Simulation summary

orthorhombic ordered Cd$_{0.2}$Zn$_{0.8}$Te$_{0.8}$Se$_{0.2}$ (Imm2), point defect Se$_{Te}$, site 4d at 0 0.1 0.28, in the growth that favours it most by r2SCAN+rVV10 with HSE06 band edges -> formation energy ΔE$_{f}$ with the Fermi level at the center of the bandgap 0.13 eV
tetragonal TaSmNaKO$_{5}$ (P4/nmm), point defect Ti$_{Ta}$, in the growth that favours it most by r2SCAN with HSE06 band edges -> formation energy ΔE$_{f}$ with the Fermi level at the center of the bandgap -0.27 eV
cubic SnSr$_{6}$O$_{8}$ (Fm$\bar{3}$m), point defect V$_{Sr}$, in the growth that favours it most by r2SCAN with HSE06 band edges -> formation energy ΔE$_{f}$ with the Fermi level at the center of the bandgap 2.09 eV
LiAlSi2O6 (C2/c), Ni on Li's site, in the growth that favours it most by r2SCAN with HSE06 band edges (remark: further charges may be stable) -> formation energy ΔE$_{f}$ with the Fermi level at the center of the bandgap 1.09 eV
LaSe2 (P21/c), Cl on Se's site, site 4e at 0.13 0.74 0.13, in the growth that favours it most by r2SCAN+rVV10 with HSE06 band edges (remark: further charges may be stable) -> formation energy ΔE$_{f}$ with the Fermi level at the center of the bandgap 0.74 eV
triclinic Sn$_{3}$In$_{4}$O$_{12}$ (P1), point defect Sn$_{In}$, site 1a at 0.53 0.29 0.18, in the growth that favours it most by r2SCAN with HSE06 band edges (remark: further charges may be stable; Its formation energy is below zero at every Fermi level, so either the crystal takes up this defect in bulk, or a competing phase that would limit it isn't listed) -> formation energy ΔE$_{f}$ with the Fermi level at the center of the bandgap -1.73 eV
spinel zinc indate (Fd$\bar{3}$m), point defect Sn$_{In}$, in the growth that favours it most by r2SCAN with HSE06 band edges (remark: Its formation energy is below zero at every Fermi level, so either the crystal takes up this defect in bulk, or a competing phase that would limit it isn't listed) -> formation energy ΔE$_{f}$ with the Fermi level at the center of the bandgap -1.65 eV
orthorhombic dibarium silicide (Pnma), vanadium atom occupying a Ba lattice site, site 4c at 0.15 0.25 0.58, in the growth that favours it most by r2SCAN with HSE06 band edges -> formation energy ΔE$_{f}$ with the Fermi level at the center of the bandgap 2.29 eV
tetragonal rubidium tetrachlorocadmate (I4/mmm), point defect Ag$_{Cd}$, in the growth that favours it most by r2SCAN+rVV10 with HSE06 band edges -> formation energy ΔE$_{f}$ with the Fermi level at the center of the bandgap 0.24 eV
orthorhombic Cu$_{2}$SiSeS$_{2}$ (Imm2), point defect Cu$_{Si}$, in the growth that favours it most by r2SCAN with HSE06 band edges (remark: further charges may be stable) -> formation energy ΔE$_{f}$ with the Fermi level at the center of the bandgap 0.98 eV
tetragonal ordered Cd$_{0.5}$Zn$_{0.5}$SiP$_{2}$ (I$\bar{4}$), point defect Li$_{Cd}$, in the growth that favours it most by r2SCAN with HSE06 band edges -> formation energy ΔE$_{f}$ with the Fermi level at the center of the bandgap 0.32 eV
monoclinic aluminum orthoniobate (C2/m), point defect V$_{Al}$, in the growth that favours it most by r2SCAN with HSE06 band edges (remark: further charges may be stable) -> formation energy ΔE$_{f}$ with the Fermi level at the center of the bandgap 4.53 eV
CdIn2GeAs4 (I-42m), Sn on In's site, in the growth that favours it most by r2SCAN+rVV10 with HSE06 band edges -> formation energy ΔE$_{f}$ with the Fermi level at the center of the bandgap -0.06 eV
trigonal Zn$_{2}$MgN$_{2}$ (P$\bar{3}$m1), point defect C$_{N}$, in equilibrium with the phases into which the crystal would decompose by r2SCAN with HSE06 band edges (remark: further charges may be stable) -> formation energy ΔE$_{f}$ with the Fermi level at the center of the bandgap 4.16 eV
rhombohedral Bi$_{2}$Se$_{2}$S (R3m), point defect N$_{Se}$, site 3a at 0 0 0.39, in the growth that favours it most by r2SCAN+rVV10 with HSE06 band edges (remark: further charges may be stable) -> formation energy ΔE$_{f}$ with the Fermi level at the center of the bandgap 3.00 eV
monoclinic titanium pyroarsenate (C2/c), point defect Si$_{As}$, in the growth that favours it most by r2SCAN with HSE06 band edges -> formation energy ΔE$_{f}$ with the Fermi level at the center of the bandgap 1.07 eV
Ga2TeS2 (I41md), interstitial S, in the growth that favours it most by r2SCAN+rVV10 with HSE06 band edges -> formation energy ΔE$_{f}$ with the Fermi level at the center of the bandgap 1.18 eV
orthorhombic Cd$_{2}$SiAs$_{4}$ (Pnma), point defect N$_{As}$, site 8d at 0.04 -0.01 0.67, in the growth that favours it most by r2SCAN with HSE06 band edges -> formation energy ΔE$_{f}$ with the Fermi level at the center of the bandgap 2.88 eV
orthorhombic cobalt phosphoselenide (Pbca), point defect V$_{Se}$, in the growth that favours it most by r2SCAN with HSE06 band edges -> formation energy ΔE$_{f}$ with the Fermi level at the center of the bandgap 2.96 eV
BiAl2S4 (P4/nnc), N on S's site, in the growth that favours it most by r2SCAN with HSE06 band edges (remark: further charges may be stable) -> formation energy ΔE$_{f}$ with the Fermi level at the center of the bandgap 1.86 eV
rhombohedral IGZO (R3m), point defect Ti$_{Zn}$, in the growth that favours it most by r2SCAN with HSE06 band edges (remark: further charges may be stable) -> formation energy ΔE$_{f}$ with the Fermi level at the center of the bandgap -2.38 eV
orthorhombic silver metasilicate (P2$_{1}$2$_{1}$2$_{1}$), point defect Ag$_{i}$, in equilibrium with the phases into which the crystal would decompose by r2SCAN with HSE06 band edges -> formation energy ΔE$_{f}$ with the Fermi level at the center of the bandgap 1.29 eV
C17H16N2 (P-1), N vacancy, site 2i at 0.17 0.87 0.19, in equilibrium with the phases into which the crystal would decompose by r2SCAN+rVV10 with HSE06 band edges -> formation energy ΔE$_{f}$ with the Fermi level at the center of the bandgap 0.08 eV
monoclinic DyTb$_{2}$Cs$_{3}$S$_{6}$ (C2/m), point defect H$_{i}$, in the growth that favours it most by r2SCAN+rVV10 with HSE06 band edges -> formation energy ΔE$_{f}$ with the Fermi level at the center of the bandgap 1.49 eV
MgBeS2 (I-42d), Cl on S's site, in the growth that favours it most by r2SCAN with HSE06 band edges (remark: further charges may be stable) -> formation energy ΔE$_{f}$ with the Fermi level at the center of the bandgap 0.30 eV
Ga2GeO5 (Cmcm), F on O's site, site 8f at 0 0.31 0.59, in the growth that favours it most by r2SCAN with HSE06 band edges -> formation energy ΔE$_{f}$ with the Fermi level at the center of the bandgap -0.61 eV
diamond cubic elemental silicon, point defect V$_{Si}$, in the growth that favours it most by r2SCAN with HSE06 band edges (remark: In silicon so small a cell misses the pairing of the vacancy's bonds, so +1 comes out stable, which it isn't, and in r2SCAN the levels were 0.4 eV off) -> formation energy ΔE$_{f}$ with the Fermi level at the center of the bandgap 4.10 eV
B-diniobium pentoxide, point defect V$_{O}$, site 8f at 0.11 0.45 0.97, in the growth that favours it most by r2SCAN with HSE06 band edges (remark: further charges may be stable) -> formation energy ΔE$_{f}$ with the Fermi level at the center of the bandgap -1.07 eV
CuAu-ordered CuInS2 (P-4m2), N on S's site, in the growth that favours it most by r2SCAN with HSE06 band edges -> formation energy ΔE$_{f}$ with the Fermi level at the center of the bandgap 2.60 eV
CsOH (Pnma), Ca on Cs's site, in the growth that favours it most by r2SCAN with HSE06 band edges -> formation energy ΔE$_{f}$ with the Fermi level at the center of the bandgap 0.80 eV
monoclinic HgCu$_{2}$GeTe$_{2}$Se$_{2}$ (C2), point defect Fe$_{Cu}$, in the growth that favours it most by r2SCAN+rVV10 with HSE06 band edges (remark: further charges may be stable) -> formation energy ΔE$_{f}$ with the Fermi level at the center of the bandgap 0.40 eV
tetragonal ordered CaMgGe$_{0.5}$Si$_{0.5}$ (P4mm), point defect Ge$_{Si}$, in the growth that favours it most by r2SCAN with HSE06 band edges -> formation energy ΔE$_{f}$ with the Fermi level at the center of the bandgap 0.09 eV